Calculated properties

## thallium samarium dysprosium sulfide Tl4SmDy3S8 (R-3m)
HSE06 hybrid DFT results
remark: 4f levels left out
calculated E_gap with SO coupling: 1.91 eV

## samarium platinum germanide SmPtGe2 (Immm)
r2SCAN meta-GGA results
remark: 4f levels left out
calculated E_gap with SO coupling: 0.00 eV

## titanium tantalum sulfide Ti2TaS6 (P-31m)
r2SCAN+rVV10 results
calculated E_gap with SO coupling: 0.00 eV

## Y6P2TeSe3 (C2/m)
HSE06 hybrid DFT results
calculated E_gap with SO coupling: 0.00 eV